DFT results

According to r2SCAN, La2C2Te [C2/c] has a bulk modulus B0 of 66 GPa.

According to r2SCAN, AsIn₃S₂ [Immm] (at the lattice parameters of Sc₃AsS₂) (remark: without LO-TO splitting) has a highest Γ-point phonon frequency of 298 1/cm.

According to r2SCAN, Pd₉Sc₂Ti [P4/mmm] has an elastic stiffness C11 of 230 GPa, an elastic stiffness C12 of 146 GPa, an elastic stiffness C13 of 137 GPa, an elastic stiffness C33 of 234 GPa, an elastic stiffness C44 of 98.1 GPa and an elastic stiffness C66 of 100 GPa.

According to r2SCAN, Nb₂O₁₁Te₃ [P2₁2₁2] (remark: signs depend on the cell's orientation) has a second-harmonic generation coefficient d14 of 0.55 pm/V.

According to r2SCAN, Mn₂NbTi₃ [P4/mmm] (remark: metallic, and in good metals electrons carry most of the heat) has a K/G of 2.59, a P-wave velocity VP of 5.39 km/s, a S-wave velocity VS of 2.72 km/s, an average elastic wave velocity vm of 3.05 km/s, a Debye temperature (ΘD) of 370 K and a minimum lattice thermal conductivity κ_min of 1.0 W/(m K).

At the r2SCAN+rVV10 level, hexagonal Re(0001) on top of trigonal GeO₂(101̄1) shows a shortest film–substrate distance of 1.96 Å.

At the r2SCAN+rVV10 shifted to the HSE06 gap level, chalcopyrite LiInSe2 [I-42d] shows a calculated E_onset − Eg of 0.06 eV, an E_onset (direct absorption, α = 10/μm) of 3.38 eV, a direct optical absorption coefficient α at λ = 589 nm of 0.00 per μm and a maximum theoretical PV efficiency for a 0.5-micrometer-thick absorber (direct absorption only) of 9.3 %.

At the DD-RSH-CAM level, an As vacancy (V_As) in CuAu-ordered Ga₀.₅Al₀.₅As (remark: further charges may be stable) shows a ZPL energy for hole capture by the 0 charge state of 1.19 eV, a reorganization energy for hole capture by the q = 0 defect of 0.41 eV, an average phonon energy for hole capture in charge state 0 of 22 meV, a lower bound on the electron–phonon coupling strength (Huang–Rhys S) for hole capture at defect charge 0 of 18.6, a classical barrier for nonradiative hole capture in charge state 0 of 0.37 eV and an Eem (radiative h⁺ capture, initial charge 0) of 0.78 eV.

According to r2SCAN+rVV10, melt-quenched amorphous PbO-WO₃-TeO₂ (molar ratio 46:40:14) (remark: a learned potential made the glass; the cells have voids; this method failed its lab check; its conductivities tend to be low) has an Allen-Feldman thermal conductivity at 600 K of 0.427 W/(m K).

At the r2SCAN+rVV10 shifted to the HSE06 gap level, BaSb₂Se₄ [Cmcm] shows a calculated E_onset − Eg of 0.24 eV, an E_onset (direct absorption, α = 10/μm) of 1.38 eV, a direct optical absorption coefficient α at λ = 589 nm of 32 per μm and a maximum theoretical PV efficiency for a 0.5-micrometer-thick absorber (direct absorption only) of 9.5 %.

According to r2SCAN with spin–orbit coupling, conduction electrons in ordered Mg₀.₅Hg₀.₅O [C2/c] has a thermopower at 600 K for a doping level of 1e+18 cm⁻³ of -531 uV/K, a thermopower at 600 K for a doping level of 1e+19 cm⁻³ of -335 uV/K, a thermopower at 600 K for a doping level of 1e+20 cm⁻³ of -164 uV/K and a thermopower at 600 K for a doping level of 1e+21 cm⁻³ of -72 uV/K.

At the evGW0@r2SCAN level, AlAsIn₂P₂ [Cm] shows a calculated bandgap energy of 1.81 eV.

At the r2SCAN+rVV10 level, BiIn₂ [Immm] shows a mean Bader atomic volume of indium of 26.3 Å³ and a mean Bader atomic volume of bismuth of 33.7 Å³.

At the r2SCAN level, Mn₂Ni₉Sn [P4/mmm] shows a saturation magnetization of 0.99 T and a spin polarisation at the Fermi level of -30 %.

At the r2SCAN+rVV10 with HSE06 band edges level, the 1L-SnS₂/NbSe₂ interface (remark: this method failed a lab check: a barrier's change between two contacts, against spectra) shows a Schottky barrier to the conduction band of 0.763 eV and a Schottky barrier to the valence band of 1.70 eV.

According to HSE06 with spin–orbit coupling, holes in LiOH·H₂O [C2/m] has a thermopower at room temperature for a doping level of 1e+18 cm⁻³ of 756 uV/K, a thermopower at room temperature for a doping level of 1e+19 cm⁻³ of 558 uV/K, a thermopower at room temperature for a doping level of 1e+20 cm⁻³ of 364 uV/K and a thermopower at room temperature for a doping level of 1e+21 cm⁻³ of 193 uV/K.